Ba1 Ir1 Ni1 O6 (space group P312) | r2SCAN+U shifted to the HSE06 gap | theoretical onset above band gap: 0.05 eV | onset of direct absorption at 10 per μm: 2.01 eV | direct absorption at 589 nm: 5.7 per μm | efficiency of an ideal solar cell 0.5 μm thick by direct absorption: 25.9 %
ordered Sb2Se0.75S2.25 (space group P-1) | r2SCAN+rVV10 shifted to the HSE06 gap | theoretical onset above band gap: 0.15 eV | onset of direct absorption at 10 per μm: 2.25 eV | direct absorption at 589 nm: 6.4 per μm | efficiency of an ideal solar cell 0.5 μm thick by direct absorption: 23.9 %
Cl4 Cs1 Cu1 K1 (space group P21/m) | r2SCAN+rVV10 shifted to the HSE06 gap | theoretical onset above band gap: 0.01 eV | onset of direct absorption at 10 per μm: 2.54 eV | direct absorption at 589 nm: 0.00 per μm | efficiency of an ideal solar cell 0.5 μm thick by direct absorption: 11.4 %
In3NpF7 (space group Cm) | r2SCAN shifted to the HSE06 gap | theoretical onset above band gap: 0.05 eV | onset of direct absorption at 10 per μm: 4.34 eV | direct absorption at 589 nm: 0.00 per μm | efficiency of an ideal solar cell 0.5 μm thick by direct absorption: 8.7 %
BiMgSe2I (space group C2/m) | r2SCAN shifted to the HSE06 gap with spin–orbit coupling | theoretical onset above band gap: 0.01 eV | onset of direct absorption at 10 per μm: 2.16 eV | direct absorption at 589 nm: 9.2 per μm | efficiency of an ideal solar cell 0.5 μm thick by direct absorption: 26.9 %
Ce2 La1 Li1 N4 (space group Cmcm) | r2SCAN shifted to the HSE06 gap | theoretical onset above band gap: 0.48 eV | onset of direct absorption at 10 per μm: 2.52 eV | direct absorption at 589 nm: 0.15 per μm | efficiency of an ideal solar cell 0.5 μm thick by direct absorption: 13.8 %
KMn2VCl8 (space group C2/m) | r2SCAN+U+rVV10 shifted to the HSE06 gap | theoretical onset above band gap: 0.08 eV | onset of direct absorption at 10 per μm: 4.80 eV | direct absorption at 589 nm: 0.00 per μm | efficiency of an ideal solar cell 0.5 μm thick by direct absorption: 5.1 %
Ho2 K3 Sm1 Te6 (space group C2/m) | r2SCAN+rVV10 shifted to the HSE06 gap (remark: 4f levels left out) | theoretical onset above band gap: 0.96 eV | onset of direct absorption at 10 per μm: 2.94 eV | direct absorption at 589 nm: 0.00 per μm | efficiency of an ideal solar cell 0.5 μm thick by direct absorption: 4.0 %
RbIBr (space group I4/mmm) | r2SCAN+rVV10 shifted to the HSE06 gap | theoretical onset above band gap: 0.15 eV | onset of direct absorption at 10 per μm: 3.01 eV | direct absorption at 589 nm: 0.00 per μm | efficiency of an ideal solar cell 0.5 μm thick by direct absorption: 5.0 %
Li1 Nd2 Rb1 Se4 (space group Cmcm) | r2SCAN+rVV10 shifted to the HSE06 gap (remark: 4f levels left out) | theoretical onset above band gap: 0.45 eV | onset of direct absorption at 10 per μm: 3.08 eV | direct absorption at 589 nm: 0.00 per μm | efficiency of an ideal solar cell 0.5 μm thick by direct absorption: 9.0 %
Cl1 Cr2 I1 S2 (space group Pmm2) | r2SCAN+rVV10 shifted to the HSE06 gap | theoretical onset above band gap: 0.07 eV | onset of direct absorption at 10 per μm: 1.71 eV | direct absorption at 589 nm: 13 per μm | efficiency of an ideal solar cell 0.5 μm thick by direct absorption: 30.4 %
Bi2 Ca1 Mn2 (space group P21/m) | r2SCAN shifted to the HSE06 gap | theoretical onset above band gap: 0.27 eV | onset of direct absorption at 10 per μm: 1.34 eV | direct absorption at 589 nm: 37 per μm | efficiency of an ideal solar cell 0.5 μm thick by direct absorption: 6.6 %
MgRh2RuO6 (space group R3) | r2SCAN shifted to the HSE06 gap | theoretical onset above band gap: 0.13 eV | onset of direct absorption at 10 per μm: 1.84 eV | direct absorption at 589 nm: 9.5 per μm | efficiency of an ideal solar cell 0.5 μm thick by direct absorption: 24.8 %
SrPbS2 (space group P4/mmm) | r2SCAN+rVV10 shifted to the HSE06 gap | theoretical onset above band gap: 0.18 eV | onset of direct absorption at 10 per μm: 2.31 eV | direct absorption at 589 nm: 6.0 per μm | efficiency of an ideal solar cell 0.5 μm thick by direct absorption: 27.8 %
Bi1 Ca1 Na1 (space group P-62m) | r2SCAN+rVV10 shifted to the HSE06 gap | theoretical onset above band gap: 0.29 eV | onset of direct absorption at 10 per μm: 1.94 eV | direct absorption at 589 nm: 13 per μm | efficiency of an ideal solar cell 0.5 μm thick by direct absorption: 19.8 %
EuAlTaO5 (space group C2/c) | r2SCAN shifted to the HSE06 gap | theoretical onset above band gap: 0.10 eV | onset of direct absorption at 10 per μm: 1.96 eV | direct absorption at 589 nm: 23 per μm | efficiency of an ideal solar cell 0.5 μm thick by direct absorption: 24.9 %
S8 Sc3 Tl3 U1 (space group R-3m) | r2SCAN+rVV10 shifted to the HSE06 gap | theoretical onset above band gap: 0.53 eV | onset of direct absorption at 10 per μm: 3.90 eV | direct absorption at 589 nm: 0.83 per μm | efficiency of an ideal solar cell 0.5 μm thick by direct absorption: 12.1 %
CsAg2PS4 (space group I222) | r2SCAN+rVV10 shifted to the HSE06 gap | theoretical onset above band gap: 1.03 eV | onset of direct absorption at 10 per μm: 3.97 eV | direct absorption at 589 nm: 0.00 per μm | efficiency of an ideal solar cell 0.5 μm thick by direct absorption: 2.7 %
Ca2Mg2As2O (space group I4/mmm) | r2SCAN shifted to the HSE06 gap | theoretical onset above band gap: 0.11 eV | onset of direct absorption at 10 per μm: 2.78 eV | direct absorption at 589 nm: 5.7 per μm | efficiency of an ideal solar cell 0.5 μm thick by direct absorption: 24.3 %
Ir1 K2 O7 Sm2 (space group R-3c) | r2SCAN shifted to the HSE06 gap (remark: 4f levels left out) | theoretical onset above band gap: 0.11 eV | onset of direct absorption at 10 per μm: 2.18 eV | direct absorption at 589 nm: 4.9 per μm | efficiency of an ideal solar cell 0.5 μm thick by direct absorption: 20.6 %
N2 Se1 Sr4 (space group Cmcm) | r2SCAN shifted to the HSE06 gap | theoretical onset above band gap: 0.36 eV | onset of direct absorption at 10 per μm: 2.12 eV | direct absorption at 589 nm: 9.5 per μm | efficiency of an ideal solar cell 0.5 μm thick by direct absorption: 22.1 %
K1 Li3 Se6 Th2 (space group C2/m) | r2SCAN+rVV10 shifted to the HSE06 gap | theoretical onset above band gap: 0.49 eV | onset of direct absorption at 10 per μm: 3.51 eV | direct absorption at 589 nm: 0.00 per μm | efficiency of an ideal solar cell 0.5 μm thick by direct absorption: 5.5 %
KAgFe2Br8 (space group P-3) | r2SCAN+U+rVV10 shifted to the HSE06 gap | theoretical onset above band gap: 0.01 eV | onset of direct absorption at 10 per μm: 2.57 eV | direct absorption at 589 nm: 0.00 per μm | efficiency of an ideal solar cell 0.5 μm thick by direct absorption: 13.1 %
Hg1 I6 Nb1 (space group C2/m) | r2SCAN+rVV10 shifted to the HSE06 gap | theoretical onset above band gap: 0.12 eV | onset of direct absorption at 10 per μm: 1.68 eV | efficiency of an ideal solar cell 0.5 μm thick by direct absorption: 28.9 %